With r2SCAN, we obtain for Au4Cu2Li3 in C2/m a cell volume (18 atoms) of 265.2 Å³. Calculations on hafnium niobium nitride (Hf2Nb3N4) in P-3m1 with PBEsol yield a cell volume (9 atoms) of 106.9 Å³. With r2SCAN, we obtain for La2GeSi2 in Cmcm a cell volume (20 atoms) of 477.8 Å³ and a volume per atom of 23.89 Å³. Calculations on zirconium nickel silicide (ZrNiSi2) in P4/nmm with PET-OMat-S (machine-learned potential) yield a cell volume (8 atoms) of 121.7 Å³. Calculations on aluminum indium nitride (Al3InN4) in Cmmm with optB88-vdW yield a cell volume of 157.5 Å³ and a number of formula units Z of 2. With r2SCAN, we obtain for CaMgCd intermetallic in P-6m2 a cell volume of 81.21 Å³ and a number of formula units Z of 1. With r²SCAN+rVV10, we obtain for copper molybdenum oxide (CuMoO4) in P21/m a cell volume (12 atoms) of 153.2 Å³ and a volume per atom of 12.77 Å³. Calculations on cobalt boride (Co2B) in I4/mcm with LDA yield a cell volume (Z = 4) of 97.52 Å³. With SevenNet-l3i5 (machine-learned potential), we obtain for CoSnPb intermetallic in P4/mbm a cell volume (12 atoms) of 244.5 Å³. Calculations on BaAg2 intermetallic in P6/mmm with LDA yield a cell volume (3 atoms) of 81.67 Å³ and a volume per atom of 27.22 Å³. With PBEsol, we obtain for chalcopyrite AlAgTe2 a cell volume (16 atoms) of 476.6 Å³. Calculations on TlIn4O5(OH)Cl4 in Cmc21 with optB86b-vdW yield a cell volume (Z = 4) of 1148 Å³. Calculations on Cu3PSe4 in I-42m with HSE06+D3 yield a cell volume (16 atoms) of 316.0 Å³ and a volume per atom of 19.75 Å³. With MACE-MPA-0 (machine-learned potential), we obtain for Nd2O2Se in P-3m1 a cell volume (Z = 1) of 98.20 Å³. Calculations on C12H8O2 in P21/c with r²SCAN+rVV10 yield a cell volume of 406.1 Å³ and a number of atoms in the cell of 44. With r2SCAN, we obtain for Mn3Fe4 intermetallic in I4/mmm a cell volume (Z = 2) of 176.8 Å³. With HISS, we obtain for W3Co2Al3 intermetallic in P-62m a cell volume (8 atoms) of 111.8 Å³. Calculations on CaFeO5As in C2/c with r²SCAN+U yield a cell volume (32 atoms) of 389.1 Å³. Calculations on LiBS2 in I-42d with r²SCAN+D4 yield a cell volume (16 atoms) of 232.9 Å³. Calculations on strontium bismuth fluoride (SrBiF5) in C2/c with r2SCAN yield a cell volume of 403.8 Å³ and a number of formula units Z of 4. With r2SCAN, we obtain for barium zinc gallium silicide (BaZn2GaSi) in I4mm a cell volume (Z = 2) of 210.8 Å³. Calculations on niobium platinum telluride (NbPt2Te6) in C2/m with vdW-DF-cx yield a cell volume of 474.1 Å³ and a number of formula units Z of 2. With r²SCAN+rVV10, we obtain for GaCuSiSe4 in I-4 a cell volume of 319.1 Å³ and a number of atoms in the cell of 14. Calculations on MoCeO4Cl in Pc with MS2 yield a cell volume (28 atoms) of 439.3 Å³ and a volume per atom of 15.69 Å³. Calculations on Ce2Tc3Cu in C2/m with r2SCAN yield a cell volume of 214.7 Å³ and a number of formula units Z of 2. With SevenNet-l3i5+D3(BJ) (machine-learned potential), we obtain for hafnium zirconium sulfide (HfZr3S8) in R-3m a cell volume (hexagonal axes) of 803.2 Å³ and a number of formula units Z of 3. With r²SCAN+rVV10, we obtain for La3PTe2 in C2/m a cell volume of 758.2 Å³ and a number of atoms in the cell of 24. Calculations on scandium gallium aluminum arsenide (ScGa4AlAs6) in P3m1 with r²SCAN+rVV10+SOC yield a cell volume (12 atoms) of 281.0 Å³ and a volume per atom of 23.42 Å³. Calculations on AuCr7N16 in Amm2 with r2SCAN yield a cell volume of 425.8 Å³ and a number of atoms in the cell of 48. Calculations on calcite-type NiCO3 with B3LYP yield a cell volume (hexagonal axes) of 278.4 Å³ and a number of formula units Z of 6. Calculations on WGeSi in I4mm with PET-OMat-S (machine-learned potential) yield a cell volume of 87.20 Å³ and a number of atoms in the cell of 6. Calculations on manganese platinum antimonide (MnPt7Sb2) in I4/mmm with r2SCAN yield a cell volume of 352.4 Å³, a number of atoms in the cell of 20 and a volume per atom of 17.62 Å³.